DFT results

B2 TiRh (Pm-3m, #221)
functional: PBEsol
unit cell volume: 29.11 Å³
number of formula units Z: 1

Ti2PtAgAl2 (P-6m2, #187)
functional: r2SCAN
unit cell volume: 94.60 Å³
number of atoms in the cell: 6

MnCu (R-3m, #166)
functional: PBEsol
remark: doubtful
unit cell volume (hexagonal axes, 6 atoms): 65.69 Å³
volume per atom: 10.95 Å³

AgBi5Nb4O18 (Cm, #8)
functional: r2SCAN
unit cell volume (56 atoms): 765.0 Å³
volume per atom: 13.66 Å³